sodium tetrahydroxyborate [P2$_1$2$_1$2$_1$, no. 19] was studied in r²SCAN (remark: signs depend on the cell's orientation), where its piezoelectric stress coefficient e$_{14}$ equals 0.23 C m⁻², its piezoelectric stress coefficient e$_{25}$ equals 0.54 C m⁻² and its piezoelectric stress coefficient e$_{36}$ equals 0.14 C m⁻².

WSrON$_2$ [P1, no. 1] was studied in r²SCAN (remark: signs depend on the cell's orientation), where its piezoelectric stress coefficient e$_{31}$ equals -2.08 C m⁻², its piezoelectric stress coefficient e$_{32}$ equals -1.58 C m⁻², its piezoelectric stress coefficient e$_{33}$ equals -3.89 C m⁻², its piezoelectric stress coefficient e$_{34}$ equals 0.27 C m⁻², its piezoelectric stress coefficient e$_{35}$ equals -0.04 C m⁻² and its piezoelectric stress coefficient e$_{36}$ equals -0.05 C m⁻².

Within r2SCAN and PBEsol+U, FeCu$_4$Ge$_2$S$_7$ [C2, no. 5] (remark: signs depend on the cell's orientation) is found to have a piezoelectric stress coefficient e$_{14}$ of -0.04 C m⁻², a piezoelectric stress coefficient e$_{16}$ of 0.04 C m⁻², a piezoelectric stress coefficient e$_{21}$ of 0.02 C m⁻², a piezoelectric stress coefficient e$_{22}$ of 0.03 C m⁻², a piezoelectric stress coefficient e$_{23}$ of 0.06 C m⁻² and a piezoelectric stress coefficient e$_{25}$ of 0.01 C m⁻².

zincblende cadmium selenide [F-43m, no. 216] was studied in r2SCAN+rVV10 and r2SCAN (remark: signs depend on the cell's orientation), where its piezoelectric stress coefficient e$_{14}$ equals 0.21 C m⁻².

Within r2SCAN+rVV10 and r2SCAN, Mg$_5$Te$_4$Se [P3m1, no. 156] (remark: signs depend on the cell's orientation) is found to have a piezoelectric stress coefficient e$_{15}$ of 0.11 C m⁻², a piezoelectric stress coefficient e$_{22}$ of -0.04 C m⁻², a piezoelectric stress coefficient e$_{31}$ of 0.13 C m⁻² and a piezoelectric stress coefficient e$_{33}$ of -0.34 C m⁻².

C9H20Br5N [I-4] was studied in r2SCAN+rVV10 and r2SCAN (remark: signs depend on the cell's orientation), where its piezoelectric stress coefficient e$_{14}$ equals -0.04 C m⁻², its piezoelectric stress coefficient e$_{15}$ equals 0.01 C m⁻², its piezoelectric stress coefficient e$_{31}$ equals 0.04 C m⁻² and its piezoelectric stress coefficient e$_{36}$ equals -0.03 C m⁻².

CuLa$_3$SiS$_7$ [P6$_3$, no. 173] was studied in r²SCAN (remark: signs depend on the cell's orientation), where its piezoelectric stress coefficient e$_{14}$ equals 0.05 C m⁻², its piezoelectric stress coefficient e$_{15}$ equals 0.20 C m⁻², its piezoelectric stress coefficient e$_{31}$ equals 0.40 C m⁻² and its piezoelectric stress coefficient e$_{33}$ equals -0.46 C m⁻².

Within r²SCAN, LaTeF [P-6m2, no. 187] (remark: signs depend on the cell's orientation) is found to have a piezoelectric stress coefficient e$_{22}$ of -0.28 C m⁻².

TaFeRuAl intermetallic [F-43m, no. 216] was studied in r²SCAN (remark: signs depend on the cell's orientation), where its piezoelectric stress coefficient e$_{14}$ equals -0.49 C m⁻².